Calculated properties

tetragonal Ti2NiIr2CuGa2 [P-4m2]
functional: r2SCAN
plasma energy: 2.51 eV
RMS Fermi velocity: 2.76 ×10⁵ m/s
ρ_0 × λ: 23.4 ×10⁻¹⁶ Ω m²
lowest plasma frequency ω_p: 2.27 eV
plasma frequency along the direction where it is highest: 2.62 eV
ρλ product along the best axis: 22.0 ×10⁻¹⁶ Ω m²

orthorhombic ZrPdCu2 [Cmcm]
functional: r2SCAN
plasma energy: 3.55 eV
RMS Fermi velocity: 4.07 ×10⁵ m/s
ρ_0 × λ: 17.9 ×10⁻¹⁶ Ω m²
lowest plasma frequency ω_p: 2.42 eV
plasma frequency along the direction where it is highest: 4.49 eV
ρλ product along the best axis: 12.1 ×10⁻¹⁶ Ω m²

tetragonal Mg2NiIn2 [I4_1/amd]
functional: r2SCAN
plasma energy: 6.71 eV
RMS Fermi velocity: 8.91 ×10⁵ m/s
ρ_0 × λ: 10.1 ×10⁻¹⁶ Ω m²
lowest plasma frequency ω_p: 6.69 eV
plasma frequency along the direction where it is highest: 6.74 eV
ρλ product along the best axis: 9.95 ×10⁻¹⁶ Ω m²

orthorhombic RhCu3Al6 [Pnnm]
functional: r2SCAN
plasma energy: 5.76 eV
RMS Fermi velocity: 9.16 ×10⁵ m/s
ρ_0 × λ: 14.0 ×10⁻¹⁶ Ω m²
lowest plasma frequency ω_p: 4.97 eV
plasma frequency along the direction where it is highest: 6.36 eV
ρλ product along the best axis: 11.5 ×10⁻¹⁶ Ω m²

monoclinic NiAuSe4 [P2/m]
functional: r2SCAN
plasma energy: 2.42 eV
RMS Fermi velocity: 4.61 ×10⁵ m/s
ρ_0 × λ: 40.7 ×10⁻¹⁶ Ω m²
lowest plasma frequency ω_p: 1.78 eV
plasma frequency along the direction where it is highest: 3.01 eV
ρλ product along the best axis: 27.0 ×10⁻¹⁶ Ω m²

tetragonal CaCo2Ge2 [I4/mmm]
functional: r2SCAN
plasma energy: 3.56 eV
RMS Fermi velocity: 4.81 ×10⁵ m/s
ρ_0 × λ: 19.2 ×10⁻¹⁶ Ω m²
lowest plasma frequency ω_p: 3.21 eV
plasma frequency along the direction where it is highest: 4.18 eV
ρλ product along the best axis: 15.6 ×10⁻¹⁶ Ω m²

tetragonal MnCoRh2 [P4/mmm]
functional: r2SCAN
plasma energy: 5.47 eV
RMS Fermi velocity: 4.96 ×10⁵ m/s
ρ_0 × λ: 9.54 ×10⁻¹⁶ Ω m²
lowest plasma frequency ω_p: 5.29 eV
plasma frequency along the direction where it is highest: 5.80 eV
ρλ product along the best axis: 8.12 ×10⁻¹⁶ Ω m²

monoclinic La11Co5In [C2/m]
functional: r2SCAN
plasma energy: 1.83 eV
RMS Fermi velocity: 2.21 ×10⁵ m/s
ρ_0 × λ: 35.3 ×10⁻¹⁶ Ω m²
lowest plasma frequency ω_p: 1.57 eV
plasma frequency along the direction where it is highest: 2.14 eV
ρλ product along the best axis: 26.8 ×10⁻¹⁶ Ω m²